DFT results

At the GGA-PBE level, monoclinic YSbO2S (#11) shows a theoretical density of 4.49 g/cm^3, a decomposition energy (negative if stable) of 11 meV atom⁻¹ and a cohesion energy of 5.33 eV/atom.
According to r²SCAN+rVV10, orthorhombic strontium magnesium arsenide (Sr2MgAs2) (#36) has a mean atomic volume of 28.5 A^3/atom.
At the a calculation of effective masses (r²SCAN on HSE06's structure, without spin-orbit coupling) level, BaSrSnO4 (I4mm) shows an average hole effective mass of 2.11 m₀, a m*_DOS,e of 0.38 m₀, a m*_e along the lightest axis of 0.38 m₀, a heaviest principal electron mass of 0.42 m₀, an interband spacing to the next-higher band at the electron band edge of 1.65 eV and a m*_DOS,h of 3.95 m₀.
According to GGA-PBEsol, tetragonal intermetallic NiAgRu2 (#123) has a bulk modulus of 241 GPa.